Calculated properties

* WAl₂C₃(100) surface in #36: r²SCAN surface ionization potential 5.3 eV
* BaMgF₄(110) surface in #36, F termination above Ba, from the bulk band edges: r²SCAN surface ionization potential 7.5 eV
* double perovskite Cs₂NaBiCl₆(110) surface: r2SCAN+rVV10 surface ionization potential 6.7 eV
* ordered ZnSe₀.₅S₀.₅(100) surface in #115, ZnS termination above ZnSe, from the bulk band edges: HSE surface ionization potential 6.4 eV
* Ba₂NiF₆(0001) surface in #164, 9.0 Å thick layer: LDA+U surface ionization potential 5.5 eV
* clinopyroxene CaZnGe₂O₆(110) surface, GeO₂ termination above O, from the bulk band edges: HSE surface ionization potential 9.0 eV
* NaHSeO4 in P21/c, (001) surface, ending in Na over O, from the bulk band edges: HSE surface ionization potential 8.0 eV
* Ba2H3Br in P-3m1, (10-10) surface, ending in half a plane of HBr over BaH, from the bulk band edges: HSE surface ionization potential 4.7 eV